Li<sub>2</sub>Pt(OH)<sub>6</sub> (space group P-3, #147) by r2SCAN+rVV10 -> cohesive energy with spin-orbit coupling 3.94 eV/atom